Calculated properties

Task: estimate the LDA result for BiCdP in I212121.
Answer: cell volume V 305.2 Å³ and number of formula units Z 4

Q: What does PBEsol give for Cu6PdRh in P4/mmm?
A: The cell volume V (Z = 1) is 96.75 Å³ and the volume per atom is 12.09 Å³.

Task: estimate the r2SCAN result for Fe2Al13 in P-1.
Answer: cell volume V (Z = 1) 223.4 Å³ and volume per atom 14.89 Å³

Task: estimate the PBEsol result for hexagonal nickel selenide in P63/mmc.
Answer: cell volume V (Z = 2) 58.91 Å³

Q: What does MS0 give for ZrRuGa in P-62m?
A: The cell volume V is 146.8 Å³ and the number of formula units Z is 3.

Task: estimate the r²SCAN+SOC result for AlZnTi2 in P4/mmm.
Answer: cell volume V (4 atoms) 62.35 Å³

Q: What does r2SCAN give for IrNiSr3O6 in R-3c?
A: The cell volume V (hexagonal axes, Z = 6) is 885.1 Å³ and the volume per atom is 13.41 Å³.

Task: estimate the HSEsol result for Pd(CN)2 in Cmmm.
Answer: cell volume V (20 atoms) 404.8 Å³